compound & symmetry & system & method & net magnetization [μB/atom] \\
\hline
MgLi$_{2}$I$_{4}$ & Fd-3m & - & GGA-PBE & 0.00 \\
ZrGeP & P4/nmm & - & r²SCAN & 0.00 \\
SiClF$_{2}$ & P-1 & - & r²SCAN & 0.00 \\
TiZrCa$_{2}$O$_{6}$ & R3 & - & r²SCAN & 0.00 \\
Ba$_{2}$KNPo & Pmc2$_{1}$ & - & r2SCAN+rVV10 & 0.00 \\
Cs2MgAg2P2 & C2/m & - & HSE & 0.00 \\
CoSi$_{2}$ & - & thin (110)-oriented layer, around 9 angstroms thick, outermost silicon swapped out for molybdenum & vdW-DF-C09 & 0.03 \\
AlMo$_{2}$Nb & P4$_{2}$/mmc & - & r2SCAN+rVV10 & 0.00 \\